Computed values

According to DFT (r2SCAN), FePt5Cu2 (I4/mmm) has a ħω_p of 4.39 eV, an rms electron group velocity at EF of 4.72 ×10⁵ m/s, a product of resistivity and mean free path of 15.1 ×10⁻¹⁶ Ω m², a plasma frequency along the direction where it is lowest of 4.18 eV, a maximum Drude plasma frequency of 4.49 eV and a ρλ along the most favorable axis of 14.1 ×10⁻¹⁶ Ω m².
According to DFT (r2SCAN), BaAl2Si2 (#62) has an ε′(633 nm) of 28 and an ε2 at 633 nm of 17.